Calculated properties

MnNd₄OSe₆ (P6₃mc) by r²SCAN and PBEsol+U (remark: signs depend on the cell's orientation) -> piezoelectric modulus e15 -0.49 C/m2, piezoelectric modulus e31 -0.13 C/m2, piezoelectric modulus e33 -0.30 C/m2
Zn₂AuTa (P4mm) by r2SCAN meta-GGA -> unscreened intraband plasma energy 5.61 eV, lowest principal unscreened plasma frequency 4.54 eV, lowest bulk plasmon energy 14.57 eV, solar absorptance at zero transmittance 41 %, visible light transmission (VLT) through a 10 nm film 21 %, energy width ΔE of the hyperbolic window 0.04 eV
ThV₂O₉Se (Pbcm) by r²SCAN shifted to the HSE06 gap -> real part of the refractive index for E ∥ a at 589 nm 2.18, nb(589 nm) 2.24, refractive index at 589 nm for light polarized along c 2.13
Zn₄MgSSe₄ (R3m) by WC (remark: doubtful: it includes the strain energy of another functional's geometry) -> E_form -0.76 eV atom⁻¹
Ga3BN2P2 (P-4m2) by BEEF-vdW -> E_form -0.25 eV atom⁻¹
Sr₃Li₄Si₂N₆ (C2/m), at 600 kelvin by r2SCAN meta-GGA -> lattice thermal conductivity (κl) along [100] 1.8 W/m-K, κ_lat (b axis) 1.7 W/m-K, LTC along the c-axis 2.0 W/m-K
theta-alumina by r2SCAN meta-GGA -> ΔE_hull 21 meV atom⁻¹, cohesive energy 6.43 eV atom⁻¹, density 3.62 g/cc [expt.: density = 3.69 g/cm³ (θ); Al2O3 (phase not stated): cohesive energy = 3076 kJ/mol (298 K, standard enthalpy of atomisation)]
BiTeBr (bismuth tellurobromide) (P6₃mc) by r²SCAN+rVV10 -> energy separation ΔE to the next valence band 0.41 eV
NOBrF₄ (I4cm) by r²SCAN+rVV10 -> ΔE_hull 0.0 meV atom⁻¹, cohesive energy 2.63 eV atom⁻¹, density 3.09 g/cc
Cu₂Ru₃Si₅ (R-3m) by DFT (PBEsol) -> density of states N(E) averaged over approximately EF ± 0.2 eV 0.568 states/eV per atom
C₁₄H₁₈N₁₂O₈Zn (P-1) by r²SCAN+rVV10 -> C44 10.9 GPa, C55 5.4 GPa, C66 12.5 GPa, C14 -1.1 GPa, C15 -1.7 GPa, C16 -6.5 GPa
Hf₄C₃S (P6₃/mmc) by r2SCAN meta-GGA -> energy width ΔE of the hyperbolic window 0.00 eV, interband ε2 averaged over 800–2500 nm 35
K3UNb2O9 (P-3m1) by r²SCAN+U -> calculated smallest direct band-gap energy Eg,dir 1.83 eV, calculated band gap with SOC 1.65 eV
BaNa₄Sb₂ (R-3m), in the Na₄BaAs₂ lattice by r2SCAN meta-GGA (remark: without LO-TO splitting) -> top zone-centre optical mode 252 cm⁻¹
SrSeBr (Cmce) by r²SCAN+rVV10 -> C_abs/V of a small sphere in water (400–700 nm) 30 μm²/μm³, C_abs/V of a small sphere in water (700–1350 nm) 1.6 μm²/μm³
GaSCl (Amm2) by HSE06+BSE -> binding energy of the lowest Q = 0 exciton 0.906 eV, energy of the first bright exciton 3.526 eV, refractive index at 589 nm including excitonic effects 2.150